compound & space group & functional & maximum distance from Ta to its first-shell neighbors [Å] \\
\hline
TaNbW2Mo8 & P-1 & r2SCAN & 2.777 \\